Sr2CuZn7 (P-4m2)
functional: DFT (r2SCAN)
CIELAB lightness L*: 88
CIELAB a*: 0.00
CIE 1976 b* coordinate: 3
C*: 3

rhombohedral magnesium zirconium carbide MgZr4C3 (#166)
functional: DFT (r2SCAN)
CIELAB lightness L*: 75
CIELAB a*: -1
CIE 1976 b* coordinate: -2
C*: 2

laitakarite (Bi4Se3) (#166)
functional: r2SCAN+rVV10
CIELAB lightness L*: 78
CIELAB a*: -1
CIE 1976 b* coordinate: -6
C*: 6

tetragonal Sc-Ru-Sn compound Sc4Ru5Sn (#123)
functional: DFT (r2SCAN)
CIELAB lightness L*: 70
CIELAB a*: -7
CIE 1976 b* coordinate: -1
C*: 7

hexagonal Ti5BSb3 (#193)
functional: DFT (r2SCAN)
CIELAB lightness L*: 75
CIELAB a*: 4
CIE 1976 b* coordinate: 2
C*: 4

hexagonal Sc-Ag-Ga compound ScAgGa (#194)
functional: DFT (r2SCAN)
CIELAB lightness L*: 75
CIELAB a*: 6
CIE 1976 b* coordinate: 8
C*: 10

cubic Ti-Mo-Cr-Mn compound TiMoCrMn (#216)
functional: DFT (r2SCAN)
CIELAB lightness L*: 82
CIELAB a*: -1
CIE 1976 b* coordinate: -2
C*: 2

monoclinic Y4AuSeS2 (#10)
functional: DFT (r2SCAN)
CIELAB lightness L*: 71
CIELAB a*: 1
CIE 1976 b* coordinate: 8
C*: 8

hexagonal Au-Zn compound Au5Zn4 (#193)
functional: DFT (r2SCAN)
CIELAB lightness L*: 88
CIELAB a*: 2
CIE 1976 b* coordinate: 4
C*: 4

monoclinic yttrium aluminum silicide Y3Al2Si4 (#12)
functional: DFT (r2SCAN)
CIELAB lightness L*: 82
CIELAB a*: -1
CIE 1976 b* coordinate: 7
C*: 7

monoclinic iridium indium sulfide IrIn4S2 (#12)
functional: r2SCAN+rVV10
CIELAB lightness L*: 65
CIELAB a*: 1
CIE 1976 b* coordinate: -2
C*: 2

orthorhombic strontium palladium antimonide Sr2Pd3Sb3 (#71)
functional: r2SCAN+rVV10
CIELAB lightness L*: 69
CIELAB a*: 3
CIE 1976 b* coordinate: -2
C*: 4

cubic ruthenium rhodium copper silicide RuRhCuSi (#216)
functional: DFT (r2SCAN)
CIELAB lightness L*: 76
CIELAB a*: -2
CIE 1976 b* coordinate: 4
C*: 4

HfNiAu (I4mm)
functional: DFT (r2SCAN)
CIELAB lightness L*: 73
CIELAB a*: -2
CIE 1976 b* coordinate: -1
C*: 3

Pd3Cu4Au2 (C2/m)
functional: DFT (r2SCAN)
CIELAB lightness L*: 82
CIELAB a*: 0.00
CIE 1976 b* coordinate: 5
C*: 5

VW2Mo2 (R-3m)
functional: DFT (r2SCAN)
CIELAB lightness L*: 80
CIELAB a*: 2
CIE 1976 b* coordinate: 1
C*: 2

Fe3Al (Fm-3m)
functional: DFT (r2SCAN)
CIELAB lightness L*: 80

Ca3AgZn (P21/m)
functional: DFT (r2SCAN)
CIELAB lightness L*: 89
CIELAB a*: -2
CIE 1976 b* coordinate: 7
C*: 7

tetragonal Y-Au-In compound Y4Au3In (#123)
functional: DFT (r2SCAN)
CIELAB lightness L*: 71
CIELAB a*: 1
CIE 1976 b* coordinate: 2
C*: 3

tetragonal La-Au-In compound LaAu5In (#129)
functional: DFT (r2SCAN)
CIELAB lightness L*: 82
CIELAB a*: 1
CIE 1976 b* coordinate: 6
C*: 6

cubic V-Cr-Fe compound VCrFe6 (#200)
functional: DFT (r2SCAN)
CIELAB lightness L*: 82
CIELAB a*: -1
CIE 1976 b* coordinate: 6
C*: 6

monoclinic niobium sulfide NbS (#8)
functional: DFT (r2SCAN)
CIELAB lightness L*: 76
CIELAB a*: 1
CIE 1976 b* coordinate: 1
C*: 1

La2IrPt (P-3m1)
functional: DFT (r2SCAN)
CIELAB lightness L*: 66
CIELAB a*: -2
CIE 1976 b* coordinate: -8
C*: 9

tetragonal Ti-Pd-Zn compound Ti4PdZn (#123)
functional: DFT (r2SCAN)
CIELAB lightness L*: 82
CIELAB a*: -4
CIE 1976 b* coordinate: 5
C*: 7